First-principles data

## intermetallic Ta8Nb2Al (P-1)
DFT-r2SCAN results
electronic density of states at the Fermi level N(E_F): 1.08 per eV per atom

## intermetallic Sc3ZrPt4 (I4/mmm)
DFT-r2SCAN results
electronic density of states at the Fermi level N(E_F): 0.69 per eV per atom

## intermetallic Hf5Ga3 (P6_3/mcm)
DFT-r2SCAN results
electronic density of states at the Fermi level N(E_F): 0.67 per eV per atom

## hcp Tb (P63/mmc)
DFT-r2SCAN results
electronic density of states at the Fermi level N(E_F): 1.19 per eV per atom

## iridium platinum boride IrPt3B2 (C2/m)
DFT-r2SCAN results
electronic density of states at the Fermi level N(E_F): 0.32 per eV per atom

## intermetallic CaYMgZn (P4mm)
DFT-r2SCAN results
electronic density of states at the Fermi level N(E_F): 0.68 per eV per atom

## La3SiTe2 (Immm)
r2SCAN+rVV10 results
electronic density of states at the Fermi level N(E_F): 0.37 per eV per atom

## TiFeCoZn (Pmmm)
DFT-r2SCAN results
electronic density of states at the Fermi level N(E_F): 0.29 per eV per atom

## Li2Tl (Cmcm)
DFT-r2SCAN results
electronic density of states at the Fermi level N(E_F): 0.27 per eV per atom

## intermetallic CoIrPt (I4mm)
DFT-r2SCAN results
electronic density of states at the Fermi level N(E_F): 1.10 per eV per atom

## intermetallic Ni5Al (C2/m)
DFT-r2SCAN results
electronic density of states at the Fermi level N(E_F): 0.84 per eV per atom

## silver plutonium sulfide AgPu2S4 (Fd-3m)
r2SCAN+rVV10 results
electronic density of states at the Fermi level N(E_F): 1.29 per eV per atom

## intermetallic VRhPt14 (P4/mmm)
DFT-r2SCAN results
electronic density of states at the Fermi level N(E_F): 1.30 per eV per atom

## nickel zinc arsenide Ni12ZnAs3 (P4/mmm)
DFT-r2SCAN results
electronic density of states at the Fermi level N(E_F): 0.64 per eV per atom

## magnesium palladium tin antimonide Mg2Pd4SnSb (R-3m)
DFT-r2SCAN results
electronic density of states at the Fermi level N(E_F): 0.34 per eV per atom

## potassium sodium neptunium oxide K4NaNp3O8 (R-3m)
r2SCAN+U results
electronic density of states at the Fermi level N(E_F): 0.13 per eV per atom

## magnesium manganese aluminum sulfide Mg2MnAl3S8 (R-3m)
DFT-r2SCAN results
electronic density of states at the Fermi level N(E_F): 0.14 per eV per atom

## intermetallic Y3Rh7Pd2 (R-3m)
DFT-r2SCAN results
electronic density of states at the Fermi level N(E_F): 0.73 per eV per atom

## Ca2CoSi (R3m)
r2SCAN+rVV10 results
electronic density of states at the Fermi level N(E_F): 0.80 per eV per atom

## calcium palladium indium silicide Ca3PdIn3Si2 (P-62m)
DFT-r2SCAN results
electronic density of states at the Fermi level N(E_F): 0.26 per eV per atom

## intermetallic Zr2Pd3 (Cmcm)
DFT-r2SCAN results
electronic density of states at the Fermi level N(E_F): 0.56 per eV per atom

## scandium titanium germanide ScTiGe (P-62m)
DFT-r2SCAN results
electronic density of states at the Fermi level N(E_F): 0.55 per eV per atom

## intermetallic NbFe (Pm-3m)
DFT-r2SCAN results
electronic density of states at the Fermi level N(E_F): 0.84 per eV per atom

## intermetallic SrZrTiIr2 (I-4m2)
DFT-r2SCAN results
electronic density of states at the Fermi level N(E_F): 0.81 per eV per atom